Formula, Symmetry, Theory, Volume-normalised absorption cross-section of a small spherical particle in water over 400–700 nm [μm²/μm³], Volume-normalised absorption cross-section of a small spherical particle in water over 700–1350 nm [μm²/μm³]
Au2GaAl3, P-4m2, r²SCAN, 21, 3.2
AgZnAl2, P2/m, r²SCAN, 8.3, 1.8
Au2P2Se6, C2/m, r2SCAN+rVV10, 9.5, 7.1
La2PdCu3, Fmmm, r²SCAN, 22, 4.9
CaEuPd4Tl2, P-6m2, r²SCAN, 28, 5.4
La6CO5, C2/m, r²SCAN, 38, 20
BaLaMn2O5, P4/mmm, r2SCAN+U, 2.4, 18
InGa2, Cmmm, r²SCAN, 2.7, 0.84
Ni3Rh2, Immm, r²SCAN, 10, 2.8
BaZn2Ga2, I4/mmm, r²SCAN, 18, 4.6
Ba3Mg2, P-3m1, r²SCAN, 32, 11
YPd2Al, R-3m, r²SCAN, 30, 4.5
AuCu3-type ThSn3, Pm-3m, r²SCAN, 12, 4.1
TaMo2Cr, P4mm, r²SCAN, 9.3, 4.0
VMo11, Immm, r²SCAN, 9.2, 4.1
D022-scandium trialuminide, I4/mmm, r²SCAN, 10, 7.0
Mg2Ir5ZnP2, P4/mbm, r²SCAN, 17, 5.5
MgIn9Bi2, P4/mmm, r²SCAN, 5.7, 1.4
Ca2Pt2Cu, C2/c, r²SCAN, 19, 8.1
La2MgPd4Ge3, P-4m2, r²SCAN, 23, 7.7
Ta5Ge3, I4/mcm, r²SCAN, 11, 4.5
Mg2Cu6Al5, Pm-3, r²SCAN, 9.6, 4.2
La2IrGa7, P-4m2, r²SCAN, 13, 3.8
Hf2TiNi9, P4/mmm, r²SCAN, 7.6, 1.6